Computed values

Crystal  Symmetry  Case  Theory  Remark  Result
strontium aluminum sulfide (SrAl2S4)  Fddd  Al-on-S antisite, site 32h at 0.0 0.25 0.67  hybrid DFT (HSE06)  further charges may be stable  ε(-/2-) − Ev 3.81 eV; Ec − ε(-/2-) 1.01 eV; ε(2-/3-) − Ev 4.70 eV; Ec − ε(2-/3-) 0.11 eV
Ti-Ag-Ga compound Ti5Ag3Ga2  P3m1  -  DFT (PBEsol)  -  average volume per atom 16.4 Å3/atom
N1 O1 Ti6  R-3  neutral vacancy on the N sublattice, 32-atom cell  hybrid DFT (HSE06)  -  density of states N(E) averaged over approximately EF ± 0.4 eV 0.381 states/eV per atom
lead telluride (PbTe2)  Pa-3  -  hybrid DFT (HSE06)  -  theoretical Eg 0.54 eV
Ba5 S1 Se4  Immm  (001) surface, terminated by half a layer of BaSe, with BaS beneath, from the bulk band edges  hybrid DFT (HSE06)  -  surface electron affinity 2.14 eV
B11 P1 Si2  Cm  -  derived from diffusion Monte Carlo on cohesion (with LDA's fixed nodes) and from the RPA on formation and cohesion (on r2SCAN's orbitals)  -  RPA underestimate of E_coh 0.36 eV per atom
lithium thallium manganese chloride (LiTlMnCl4)  P21/m  -  r2SCAN+U+rVV10  -  absolute value of the spin moment μS at the Mn site (SOC included) 4.44 μB
titanium niobium germanide (Ti3NbGe2)  Pmc21  -  DFT (r2SCAN)  -  average volume per atom 16.4 Å3/atom